DFT results

| Crystal | Space group | Theory | Principal EFG component Vzz at the Sr site [×10²¹ V/m²] | Asymmetry parameter η of the Sr EFG tensor | abs(CQ) for Sr [MHz] | Highest NQR transition frequency for Sr [MHz] |
|---|---|---|---|---|---|---|
| Sr8Rh5 | Pm-3m | r²SCAN | -3.99 | 0.00 | 29.4 | 4.90 |